crystal, space group, case, functional, result
tetragonal ordered Cd0.5Zn0.5S, I-42d, free holes, HSE06+SOC, peak thermoelectric power factor per relaxation time at 300 K 15 ×10¹⁰ W/(m K² s); peak thermoelectric power factor per relaxation time at 600 K 46 ×10¹⁰ W/(m K² s); peak thermoelectric power factor per relaxation time at 900 K 79 ×10¹⁰ W/(m K² s)
triclinic Na2CoSi4O10, P-1, -, r²SCAN+U, ∂E_g/∂p -3.8 meV/GPa; calculated ∂E_g/∂(ln V) 0.17 eV; calculated volume deformation potential of the minimum direct band gap -0.01 eV; logarithmic volume derivative of the magnetic moment 0.00; incompressibility K 44.7 GPa
Sc2Zr4Sn3N3, C2/c, -, r²SCAN, ħω_p 3.93 eV; √⟨v_F²⟩ 4.85 ×10⁵ m/s; product of resistivity and mean free path 17.2 ×10⁻¹⁶ Ω m²; lowest free-carrier plasma energy 2.71 eV; ħω_p (max) 4.43 eV; resistivity–mean free path product along the best axis 14.4 ×10⁻¹⁶ Ω m²
DyAl3, R-3m, -, r²SCAN, absorption cross section per unit volume of a small sphere in water from 400 to 700 nm 10 μm²/μm³; absorption cross section per unit volume of a small sphere in water from 700 to 1350 nm 4.2 μm²/μm³
tetragonal Li3Be2(PO4)F4, I-4, -, r²SCAN, K_0 58 GPa
monoclinic aluminium selenide, Cc, absolute temperature 600 K, r²SCAN+rVV10, κ_ph ∥ a 3.5 W/mK; lattice contribution to the b-axis thermal conductivity 2.9 W/mK; κ_lat (c axis) 3.7 W/mK
cubic ZnAgRhH6, F-43m, -, PBEsol, hole eff. mass (directional harmonic avg.) 0.679 m₀
orthorhombic BaLa2In2S7, Pbam, free holes, r²SCAN+SOC, S at carrier concentration 1e+18 cm⁻³ and T = 300 K 479 uV/K; S at carrier concentration 1e+19 cm⁻³ and T = 300 K 285 uV/K; S at carrier concentration 1e+20 cm⁻³ and T = 300 K 125 uV/K; S at carrier concentration 1e+21 cm⁻³ and T = 300 K 94 uV/K
triclinic C14H8Ag2N8, P-1, electrons in the conduction band, r²SCAN+SOC, peak thermoelectric power factor per relaxation time at 300 K 5.5 ×10¹⁰ W/(m K² s); peak thermoelectric power factor per relaxation time at 600 K 11 ×10¹⁰ W/(m K² s); peak thermoelectric power factor per relaxation time at 900 K 12 ×10¹⁰ W/(m K² s)
tetragonal Cd2OSe, I-42d, F(O), HSE06, charge-state transition level (+1/0) referenced to the VBM 0.84 eV; charge-state transition level (+1/0) under the CBM 0.00 eV
orthorhombic CoGa2, Cmcm, -, HISS, density of states within about 0.4 eV of the Fermi energy 0.200 states/eV per atom
tetragonal Ir5Sn7, I4mm, "Sn 3d level, reference: white tin, in space group 141", r²SCAN, Fermi-level-referenced binding energy (BE) 485.07 eV; core-level binding energy shift 0.17 eV; core-level shift excluding final-state screening -0.10 eV; relaxation contribution to the binding energy shift 0.27 eV
3R-calcium disilicide, R-3m, -, r²SCAN, "temperature coefficient of resistivity at 300 K 0.41 % per K; specific electrical resistance at 77 K 3.5 uOhm cm; electrical resistivity ρ at 300 K of a 8 nm wire oriented along the most favourable of the three axes 61 uOhm cm; electronic mean free path λ at T = 300 K weighted by contribution to the current 14 nm; transport relaxation time τ_tr (Drude model, 300 K) 27 fs; κ_e (Wiedemann–Franz, 300 K) 17 W/mK"
hexagonal LaCuSn, P63/mmc, electrons in the conduction band, HSE06+SOC, S at carrier concentration 1e+18 cm⁻³ and T = 300 K -11 uV/K; S at carrier concentration 1e+19 cm⁻³ and T = 300 K -11 uV/K; S at carrier concentration 1e+20 cm⁻³ and T = 300 K -11 uV/K
double perovskite NaCa2IO6, -, "(010) face, terminated by O over O", r²SCAN, surface energy 1.02 J/m^2
cubic Sc3Ni6Al2, Im-3m, -, r²SCAN, phonon energy at which the cumulative resistivity at 77 K reaches 50% of its total 19 meV